Computed values

PBEsol run on Y2ScAlN4 in Cm finished: unit-cell volume = 235.8 Å³, number of formula units Z = 2
rVV10 run on trigonal Se in P3_121, trigonal finished: unit-cell volume = 80.30 Å³, number of atoms in the cell = 3
r²SCAN+rVV10 run on Cl6Ge2InNa in C2/c, monoclinic finished: unit-cell volume = 1122 Å³, number of atoms in the cell = 40
r²SCAN+rVV10 run on intermetallic ScMnInBi3 in P3m1, trigonal finished: unit-cell volume = 2115 Å³, number of atoms in the cell = 78, volume per atom = 27.11 Å³
PBEsol run on titanium zinc antimonide TiZnSb in P4/nmm, tetragonal finished: unit-cell volume (6 atoms) = 112.0 Å³
HSE06 run on GeO8Si3 in P-4, tetragonal finished: unit-cell volume (12 atoms) = 185.8 Å³, volume per atom = 15.48 Å³
PET-OMat-S (machine-learned potential) run on MnNi in Cmmm finished: unit-cell volume = 137.3 Å³, number of formula units Z = 6, volume per atom = 11.44 Å³
r²SCAN run on neodymium scandium antimonide NdScSb in I4/mmm, tetragonal finished: unit-cell volume = 330.7 Å³, number of formula units Z = 4, volume per atom = 27.56 Å³
PBE+U run on iron oxide FeO in P4_2/mmc, tetragonal (remark: not the ground state; doubtful) finished: unit-cell volume (Z = 2) = 50.35 Å³
r²SCAN+rVV10 run on niobium molybdenum silicide NbMoSi4 in P4/mmm, tetragonal finished: unit-cell volume = 83.46 Å³, number of atoms in the cell = 6
r²SCAN run on rock-salt AsSn in Fm-3m, cubic finished: unit-cell volume = 190.2 Å³, number of atoms in the cell = 8, volume per atom = 23.78 Å³
r²SCAN+SOC run on scandium zirconium vanadium phosphide ScZrV2P2 in I4mm, tetragonal finished: unit-cell volume = 184.1 Å³, number of atoms in the cell = 12, volume per atom = 15.34 Å³
MS-PBEl run on Cs3Au2I in P4/mmm finished: unit-cell volume = 288.2 Å³, number of formula units Z = 1
LDA run on LuVCo2Sb2 in R3m finished: unit-cell volume (hexagonal axes, 18 atoms) = 306.0 Å³
r²SCAN run on MgNb3Fe8 in R3m finished: unit-cell volume (hexagonal axes, Z = 3) = 489.6 Å³
LDA run on YCuTe2 in P3m1 finished: unit-cell volume (4 atoms) = 106.1 Å³
r²SCAN run on CuGeMn2O6 in R3, rhombohedral finished: unit-cell volume (hexagonal axes) = 296.9 Å³, number of atoms in the cell = 30, volume per atom = 9.897 Å³
PBE+D3(BJ) run on PtS2Se2Sn in C2/m, monoclinic finished: unit-cell volume (12 atoms) = 269.8 Å³, volume per atom = 22.49 Å³
PBEsol run on silver copper oxide AgCuO in P4_322, tetragonal finished: unit-cell volume (12 atoms) = 179.8 Å³
PET-OMAD-S (machine-learned potential) run on lithium copper gallium telluride LiCuGa2Te4 in I-4, tetragonal finished: unit-cell volume = 446.0 Å³, number of formula units Z = 2
r²SCAN+rVV10 run on intermetallic Sc4Rh in I4/m, tetragonal finished: unit-cell volume (10 atoms) = 213.6 Å³
r²SCAN run on Hf2PdIn in P4/mmm finished: unit-cell volume (Z = 1) = 78.29 Å³
PBEsol run on intermetallic Y4Pt3Ga in Pmm2, orthorhombic finished: unit-cell volume (Z = 1) = 174.6 Å³, volume per atom = 21.83 Å³
r²SCAN+rVV10 run on CsIn2Al2Sb3Te2 in P-4m2 finished: unit-cell volume (10 atoms) = 343.1 Å³, volume per atom = 34.31 Å³
PET-MAD-S 1.6 (machine-learned potential) run on sodium copper iodide Na3CuI4 in P-43m, cubic finished: unit-cell volume (8 atoms) = 309.3 Å³
LDA run on PRu2S in Pmm2, orthorhombic finished: unit-cell volume = 55.60 Å³, number of formula units Z = 1, volume per atom = 13.90 Å³
HSE06 run on Al3GaP3Sb in Cm, monoclinic finished: unit-cell volume = 360.0 Å³, number of formula units Z = 2
PET-OMAD-S (machine-learned potential) run on otavite (CdCO3) in R-3c finished: unit-cell volume (hexagonal axes, 30 atoms) = 343.0 Å³
LDA run on Au3SbSeTe3 in R3m finished: unit-cell volume (hexagonal axes) = 588.7 Å³, number of atoms in the cell = 24
r²SCAN run on Mg2HfCrC2N2 in P63/mmc finished: unit-cell volume = 170.4 Å³, number of formula units Z = 2
r²SCAN run on intermetallic HfZn4 in Imma, orthorhombic finished: unit-cell volume (Z = 4) = 311.8 Å³
mBEEF run on lanthanum yttrium aluminum oxide LaYAl2O6 in P4/mmm, tetragonal finished: unit-cell volume = 104.1 Å³, number of formula units Z = 1